Calculated properties

According to r2SCAN+D3(BJ), La₆Sb₂AsBr₆ (space group P3̄1m) has a unit cell volume of 509.6 Å³, a number of atoms in the cell of 15 and a volume per atom of 33.97 Å³. At the r2SCAN level, In₄GaBP₆ (space group Cm) shows a unit cell volume (24 atoms) of 531.0 Å³. At the revTPSS level, Hf₃NbN (hafnium niobium nitride) (space group Pm3̄m) shows a unit cell volume (5 atoms) of 86.29 Å³. At the PBE level, body-centered cubic Ag shows a unit cell volume (2 atoms) of 35.98 Å³ and a volume per atom of 17.99 Å³. At the r2SCAN level, Ba3O2(SO4) (space group Cmc21) shows a unit cell volume (Z = 4) of 791.6 Å³. At the r2SCAN level, ZrCoCu2 (space group Fmmm) shows a unit cell volume of 215.1 Å³ and a number of formula units Z of 4. According to PBEsol, AlB₃As₄ (space group R3m) has a unit cell volume (hexagonal axes) of 377.1 Å³ and a number of atoms in the cell of 24. At the LDA level, the Ti-Mo-Ni compound Ti₂MoNi (space group P4/mmm) shows a unit cell volume of 55.34 Å³ and a number of atoms in the cell of 4.